First-principles data

[r2SCAN and r2SCAN+rVV10] tetragonal CaBiS2F (space group P4/nmm): max. polar LO freq. = 426 1/cm